First-principles data

| Crystal | Space group | Case | Functional | Remark | Result |
|---|---|---|---|---|---|
| NaYTe4O10 | P42/nbc | - | revPBE+D3 | - | calculated band gap 3.15 eV |
| 2H-WTe2 | P63/mmc | holes | PBEsol on HSE06 bands + SOC | - | carrier drift mobility (300 K) 670 cm²/(V s); weighted mobility μw at 300 K 530 cm²/(V s); diffusivity at 300 K 17 cm²/s; momentum relaxation time at 300 K 170 fs; acoustic-phonon resistivity share ρac/ρ to the nearest 5% 15; conductivity effective mass at 300 K 0.45 m₀ |
| zincblende InP | - | diffusion of In-site Mg via In vacancies, net charge -4 | RPA+ on HSE06's orbitals | The guest and the vacancy have formal charges of one sign, so they may repel, and be kept together only by the definition; In r2SCAN a form with the empty site further from the guest, or the host further rearranged, lies up to 0.2 eV below the lowest compact form; this method missed its lab check | 3D migration barrier 1.65 eV |
| ZrSiO₄(110)/MgF₂(100) interface, coincidence cell 2 | - | - | r2SCAN+rVV10 with HSE06 band edges | - | ΔEv (ZrSiO₄ relative to MgF₂) 2.73 eV; ΔEc (ZrSiO₄ relative to MgF₂) -0.410 eV |
| Y2Cu2Ga | Cmmm | - | r²SCAN | - | shear modulus of elasticity 28.6 GPa; elastic modulus 76.4 GPa; Poisson's ratio 0.34; crystal density 6.27 g/cc; bulk modulus 76.6 GPa; AU 1.7 |
| CsErZnTe3 | Cmcm | - | r2SCAN+rVV10 | - | averaged Cs self-IFC 26 N/m; averaged Er self-IFC 98 N/m; averaged Zn self-IFC 75 N/m; averaged Te self-IFC 88 N/m |
| BaN | C2/m | at 300 K | r2SCAN+rVV10 | - | median group speed of heat-conducting phonon modes 1.9 km s⁻¹ |
| Y₅Ag₂Bi | I4/mcm | - | r²SCAN | - | wavelength at the reflectance minimum 420 nm; reflectivity at the dip 35 % |